formula	space group	functional	remark	result
GeWO5	Cc	r²SCAN+rVV10	-	total moment μ_tot 0.00 μB per formula unit
SnCdTl2S4	I-42m	DFT-r2SCAN	-	magnetic moment 0.00 μB per formula unit
RhNiCs2S4	P2/c	DFT-r2SCAN	another spin order may be lower	total spin moment per formula unit 1.00 μB
ThCs2F6	Fm-3m	DFT-HSE06	-	total spin moment per formula unit 0.00 μB
Ca12Ag5In	Immm	DFT-r2SCAN	-	net moment per formula unit 0.00 μB
Ni4Mn4Co4Cu3Fe	I4mm	DFT-r2SCAN	another spin order may be lower	total moment μ_tot 25.71 μB per formula unit
ThYbB4C4	P4/m	DFT-r2SCAN	-	total magnetic moment 0.00 μB per formula unit
Ir12RhCo3	P4/mmm	DFT-r2SCAN	-	net magnetic moment 0.00 μB per formula unit